First-principles data

Formula	Symmetry	System	Method	Result	experiment
Ti3Nb	Amm2	(010) surface, 4.7 Å film	PBEsol+DMFT	Sommerfeld parameter γ 23.836 mJ/(mol K²)	-
TiCu3S2Te2	Cmm2	-	GGA-PBEsol	lowest zone-center optical phonon frequency (negative if imaginary) 62.62 1/cm; average linear thermal expansion coefficient at 300 K 9.658 ppm/°C; Grüneisen coefficient at a temperature of 300 K 0.533; isobaric heat capacity at 300 K 188.00 J/(mol K); S_298.15 278.64 J/(mol K)	-
Tl2WMoO8	Cmmm	-	PBEsol+DMFT	Sommerfeld parameter γ 23.17 mJ/(mol K²)	-
Pd2Sr2Sb3	Cmcm	-	r²SCAN+rVV10	energy above the hull (EAH) 73 meV per atom; cohesion energy 3.87 eV per atom; D(E_F) 0.31 per eV per atom; unrenormalized Sommerfeld coefficient γ_0 5.11 mJ/(mol K²); ρ_calc 7.00 g/cm3; ΔE_f with SOC -0.847 eV per atom	-
RuMgAgF6	P-31c	-	r2SCAN meta-GGA	heat capacity at constant volume (50 K) 45.9 J/(mol K); heat capacity at constant volume (100 K) 96.3 J/(mol K); heat capacity at constant volume (200 K) 162.0 J/(mol K); heat capacity at constant volume (298 K) 189.9 J/(mol K); heat capacity at constant volume (600 K) 215.1 J/(mol K); heat capacity at constant volume (1000 K) 220.5 J/(mol K)	-
Y2NbIr4Ge3	P-4m2	-	r2SCAN meta-GGA	energy above the hull (EAH) 56 meV per atom; cohesion energy 6.32 eV per atom; D(E_F) 0.56 per eV per atom; unrenormalized Sommerfeld coefficient γ_0 13.2 mJ/(mol K²); ρ_calc 11.52 g/cm3; ΔE_f with SOC -0.835 eV per atom	-
Sr5Ir3O12	P-62m	-	r2SCAN meta-GGA	energy above the hull (EAH) 0.0 meV per atom; cohesion energy 5.30 eV per atom; D(E_F) 0.19 per eV per atom; unrenormalized Sommerfeld coefficient γ_0 9.0 mJ/(mol K²); ρ_calc 7.24 g/cm3; ΔE_f with SOC -2.097 eV per atom	-
Mg2SiO4	Cmc21	-	r2SCAN meta-GGA	heat capacity at constant volume (50 K) 5.6 J/(mol K); heat capacity at constant volume (100 K) 27.3 J/(mol K); heat capacity at constant volume (200 K) 81.2 J/(mol K); heat capacity at constant volume (298 K) 116.9 J/(mol K); heat capacity at constant volume (600 K) 156.1 J/(mol K); heat capacity at constant volume (1000 K) 167.3 J/(mol K)	Mg2SiO4 (forsterite, Pnma): heat capacity 118 J/(mol K) (presumably 298 K)
Ti8GeBi2	C2/m	-	r2SCAN meta-GGA	energy above the hull (EAH) 80 meV per atom; cohesion energy 4.42 eV per atom; D(E_F) 0.65 per eV per atom; unrenormalized Sommerfeld coefficient γ_0 16.9 mJ/(mol K²); ρ_calc 7.28 g/cm3; ΔE_f with SOC -0.217 eV per atom	-
NiFe5Mn2	Imm2	-	PBEsol+DMFT	Sommerfeld parameter γ 51.232 mJ/(mol K²)	-
CoY3O	P4/mbm	-	PBEsol+DMFT	Sommerfeld parameter γ 12.390 mJ/(mol K²)	-
BiMgSr2Sb	Cmc21	-	r²SCAN+rVV10	vib. entropy (50 K) 39.0 J/(mol K); vib. entropy (100 K) 94.5 J/(mol K); vib. entropy (200 K) 169.5 J/(mol K); vib. entropy (298 K) 217.0 J/(mol K); vib. entropy (600 K) 302.5 J/(mol K); vib. entropy (1000 K) 366.0 J/(mol K)	-